Computed values

PBE run on K8Ag2Au2Bi3Sb (No. 8) finished: volume of the conventional unit cell (Z = 2) = 1162 Å³, volume per atom = 36.31 Å³
vdW-DF2 run on Ir3P3I5Cl (No. 157) finished: volume of the conventional unit cell = 337.3 Å³, number of atoms in the cell = 12, volume per atom = 28.11 Å³
r²SCAN+U run on Cu4BrCl5 (No. 59) finished: volume of the conventional unit cell = 424.2 Å³, number of formula units Z = 2
r²SCAN run on Ca4ReN4 (No. 2) finished: volume of the conventional unit cell (18 atoms) = 275.4 Å³
PBEsol run on BaAg2Al (No. 166) finished: volume of the conventional unit cell (hexagonal axes, 12 atoms) = 310.7 Å³, volume per atom = 25.89 Å³
r²SCAN+D4 run on ordered In0.5Al0.5P0.5As0.5 (No. 25) finished: volume of the conventional unit cell = 95.81 Å³, number of atoms in the cell = 4
r²SCAN run on LaRh3 (No. 166) finished: volume of the conventional unit cell (hexagonal axes, 36 atoms) = 650.9 Å³
PBEsol run on BeCd3STe3 (R3m) finished: volume of the conventional unit cell (hexagonal axes) = 685.4 Å³, number of formula units Z = 3
PBE+D3(BJ) run on VCl2 (C2/m) finished: volume of the conventional unit cell = 121.4 Å³, number of atoms in the cell = 6
r²SCAN+rVV10 run on Sb3TeSe2 (No. 164) finished: volume of the conventional unit cell = 353.9 Å³, number of formula units Z = 2, volume per atom = 29.49 Å³
r²SCAN+rVV10 run on PdTeSe4 (No. 12) finished: volume of the conventional unit cell = 298.9 Å³, number of atoms in the cell = 12, volume per atom = 24.91 Å³
optPBE-vdW run on MgSc2Se4 (magnesium scandium selenide) (No. 82) finished: volume of the conventional unit cell (Z = 2) = 419.3 Å³
LDA run on HfPtCu2 (No. 123) finished: volume of the conventional unit cell (Z = 1) = 57.39 Å³
r²SCAN run on KRh2P2 (No. 139) finished: volume of the conventional unit cell (Z = 2) = 200.1 Å³
r²SCAN run on SrY2ZnO5 (No. 62) finished: volume of the conventional unit cell (36 atoms) = 536.8 Å³
SevenNet-0 (machine-learned potential) run on Hf2NiCu (No. 38) finished: volume of the conventional unit cell = 134.0 Å³, number of atoms in the cell = 8, volume per atom = 16.75 Å³
r²SCAN run on Hf2LiNi3Al2 (P3m1) finished: volume of the conventional unit cell (8 atoms) = 116.2 Å³, volume per atom = 14.53 Å³
MACE-MPA-0 (machine-learned potential) run on Co4Cu (No. 166) finished: volume of the conventional unit cell (hexagonal axes) = 166.5 Å³, number of atoms in the cell = 15
r²SCAN run on Zr4NiC3 (No. 194) finished: volume of the conventional unit cell = 227.2 Å³, number of formula units Z = 2, volume per atom = 14.20 Å³
PBE run on rock-salt YAs (Fm-3m) finished: volume of the conventional unit cell = 198.5 Å³, number of formula units Z = 4
rVV10 run on Mo (molybdenum) (No. 229) finished: volume of the conventional unit cell = 32.34 Å³, number of atoms in the cell = 2
r²SCAN run on ordered Ge0.2Si0.8C (No. 82) finished: volume of the conventional unit cell = 212.6 Å³, number of atoms in the cell = 20
PBEsol run on CeTeCl (No. 129) finished: volume of the conventional unit cell (6 atoms) = 158.0 Å³
r²SCAN+D4 run on Bi2PoTeS (P21/m) finished: volume of the conventional unit cell (10 atoms) = 327.4 Å³
PBEsol run on ScCr2Ga4 (No. 139) finished: volume of the conventional unit cell = 200.1 Å³, number of formula units Z = 2
PBEsol run on Hf6TaC4N3 (No. 160) finished: volume of the conventional unit cell (hexagonal axes) = 491.9 Å³, number of atoms in the cell = 42
LDA run on NaSrHg2 (No. 225) finished: volume of the conventional unit cell = 398.4 Å³, number of atoms in the cell = 16
PBEsol run on YNbO4 (yttrium niobate) (No. 141) finished: volume of the conventional unit cell = 344.6 Å³, number of formula units Z = 4
r²SCAN run on fluorite-type platinum dialuminide (No. 225) finished: volume of the conventional unit cell (12 atoms) = 205.8 Å³
r²SCAN run on CaCu2AsSb (No. 156) finished: volume of the conventional unit cell = 105.9 Å³, number of atoms in the cell = 5, volume per atom = 21.18 Å³
PBEsol run on Ge3Si2C (P3m1) finished: volume of the conventional unit cell (6 atoms) = 109.3 Å³, volume per atom = 18.22 Å³
PBE run on LiFePO4 (Pnma) (remark: not the ground state) finished: volume of the conventional unit cell = 297.5 Å³, number of atoms in the cell = 28